Calculated properties

Crystal & Symmetry & Functional & Result \\
\hline
intermetallic Sc6CoGa5 & No. 65 & r2SCAN + SOC & m_L(Co) with spins along the c direction 0.058 Bohr magnetons; m_orb(Co) for M ∥ b 0.058 Bohr magnetons \\
VCo2Pt6 & Fmmm & r2SCAN + SOC & m_L(V) with spins along the c direction 0.061 Bohr magnetons; μ_orb of V (spins ∥ a) 0.064 Bohr magnetons \\
NbMn2Al5 & I4/mmm & r2SCAN + SOC & m_L(Nb) with spins along the c direction -0.007 Bohr magnetons; μ_orb of Nb (spins ∥ a) -0.007 Bohr magnetons \\
intermetallic TiFe4Ga & No. 216 & r2SCAN + SOC & μ_orb of Ti (spins ∥ a) -0.022 Bohr magnetons; μ_orb of Fe (spins ∥ a) 0.039 Bohr magnetons \\
cobalt disulphide & No. 205 & r2SCAN + SOC & μ_orb of Co (spins ∥ a) 0.027 Bohr magnetons \\
Ge2Se4V & No. 166 & r2SCAN + SOC & m_orb(V) for M ∥ b -0.032 Bohr magnetons \\
intermetallic Zr2Co2Sn & No. 65 & r2SCAN + SOC & Co orbital moment for magnetization along [1 0.09 0] 0.059 Bohr magnetons; m_L(Co) with spins along the c direction 0.047 Bohr magnetons \\
intermetallic TaV2Co5 & No. 139 & r2SCAN + SOC & m_L(V) with spins along the c direction -0.007 Bohr magnetons; μ_orb of V (spins ∥ a) 0.000 Bohr magnetons \\
MnCr2Te6 (manganese chromium telluride) & No. 12 & r2SCAN + SOC & m_orb(Mn) for M ∥ b 0.059 Bohr magnetons \\
intermetallic CrNi2Ir2 & No. 71 & r2SCAN + SOC & m_L(Cr) with spins along the c direction 0.072 Bohr magnetons; m_L(Ir) with spins along the c direction 0.000 Bohr magnetons \\
Na2LiRhO4 (sodium lithium rhodium oxide) & No. 10 & r2SCAN + SOC & m_orb(Rh) for M ∥ b 0.037 Bohr magnetons \\
CrMnIrGa & F-43m & r2SCAN + SOC & μ_orb of Cr (spins ∥ a) 0.015 Bohr magnetons; μ_orb of Mn (spins ∥ a) 0.032 Bohr magnetons; μ_orb of Ir (spins ∥ a) -0.006 Bohr magnetons \\
CuZn2MnSe4 (copper zinc manganese selenide) & No. 121 & r2SCAN + SOC & m_L(Cu) with spins along the c direction 0.010 Bohr magnetons; μ_orb of Cu (spins ∥ a) 0.015 Bohr magnetons \\
intermetallic MgNbFeIr & No. 216 & r2SCAN + SOC & m_L(Fe) with spins along the c direction 0.077 Bohr magnetons; m_L(Ir) with spins along the c direction 0.035 Bohr magnetons; μ_orb of Fe (spins ∥ a) 0.065 Bohr magnetons; μ_orb of Ir (spins ∥ a) 0.021 Bohr magnetons \\
intermetallic MnIr3 & No. 139 & r2SCAN + SOC & μ_orb of Mn (spins ∥ a) 0.069 Bohr magnetons \\
intermetallic HfNi12Al3 & No. 123 & r2SCAN + SOC & m_L(Hf) with spins along the c direction -0.002 Bohr magnetons; μ_orb of Hf (spins ∥ a) -0.002 Bohr magnetons \\